When Zn4AgLi3Pd4Ba4 (R3m) is calculated with r2SCAN+D3(BJ)-ATM, the volume of the unit cell (hexagonal axes, Z = 3) is 1159 Å³.
We ran r²SCAN on La3Zn3Ge2SbO14 (P321) and found that its unit cell volume (23 atoms) is 314.6 Å³.